Simulation summary

When ZnS (R3m) is calculated with HSE06, the lowest zone-center optical phonon frequency (negative if imaginary) is 57.76 cm-1.
We ran MACE-MPA-0 (machine-learned potential) on Ta2Mn (P21/m) and found that its lowest zone-center optical phonon frequency (negative if imaginary) is 62.54 cm-1.
When MnBeZn₂O₄ (I-42m) (uniaxial [110] strain of -1.6%) is calculated with CAM-B3LYP, the lowest zone-center optical phonon frequency (negative if imaginary) is 160.8 cm-1.
We ran PET-OMAD-S (machine-learned potential) on V4ZnGeC2 (P-6m2) and found that its lowest zone-center optical phonon frequency (negative if imaginary) is 98.84 cm-1.
We ran rVV10 on BaSrSn₄As₄ (P2/m) (using the BaSrGe₄As₄ cell parameters) and found that its lowest zone-center optical phonon frequency (negative if imaginary) is 63.73 cm-1.
When Ca₃NSb (P6₃/mmc) is calculated with HSE06, the lowest zone-center optical phonon frequency (negative if imaginary) is 55.84 cm-1.
When AgHg₂GaS₄ (I-42m) (+1% (001) biaxial strain) is calculated with HISS+SOC, the lowest zone-center optical phonon frequency (negative if imaginary) is 32.50 cm-1.
When AgCNTe (Pnnm) is calculated with r²SCAN, the lowest zone-center optical phonon frequency (negative if imaginary) is 12.98 cm-1.